* NiAlTeO6 (P42nm): r2SCAN+U sizes of spin moments (with spin-orbit coupling, Ni) 1.03 μB
* GaAlS2Se (Cm), +0.5% biaxial strain in the (100) plane: hybrid DFT (HSE06) lowest optical phonon at the zone centre (negative if imaginary) 89.51 cm⁻¹
* monoclinic ScAs3S6 (P21/m): r2SCAN with spin–orbit coupling (remark: The undoped crystal's own electrons and holes change the coefficient by 10 μV/K or more up to 10¹⁸ per cm³ at 600 K and up to 10¹⁹ at 900 K, and the second set's often at heavier doping and lower temperature too. Those values, of which some even have their sign reversed, hang on the gap, and on giving electrons and holes the same relaxation time. r2SCAN usually makes a gap too narrow. HSE06 gives these bands a gap of 1.25 eV) undoped conductivity over relaxation time (600 K) 0.0047 ×10¹⁸ per Ω m s, undoped conductivity over relaxation time (900 K) 0.090 ×10¹⁸ per Ω m s
* Pd2In3 (P63/mmc): DFT-PBEsol volume 21.0 Å³/atom
* hexagonal BaPt3Si2 (P6/mmm): hybrid DFT (HSE06) calculated band gap 0.00 eV
* AgCuAlInTe4 (I-4): SOGGA energy of formation -0.20 eV/atom
* monoclinic La3Mg7Ga4 (C2/m): DFT (r2SCAN) permittivity at 633 nm (ε1) -4.1, permittivity at 633 nm (ε2) 21
* cubic K2NaTlF6 (Fm-3m), valence-band holes: r2SCAN with spin–orbit coupling (remark: The holes are so heavy that they may hop rather than move in bands, which the calculation assumes) Seebeck coefficient at 300 K (doping 1e+18 per cm³) 880 μV/K, Seebeck coefficient at 300 K (doping 1e+19 per cm³) 682 μV/K, Seebeck coefficient at 300 K (doping 1e+20 per cm³) 484 μV/K, Seebeck coefficient at 300 K (doping 1e+21 per cm³) 286 μV/K